According to r2SCAN, Zn<sub>4</sub>P<sub>6</sub>N<sub>12</sub>Se in I-43m has a band center of the strongest IR absorption of 1027 cm⁻¹, an integrated IR intensity (strongest peak) of 13083 km/mol, a total IR intensity of 27735 km/mol and a highest polar longitudinal optical phonon frequency of 1147 cm⁻¹.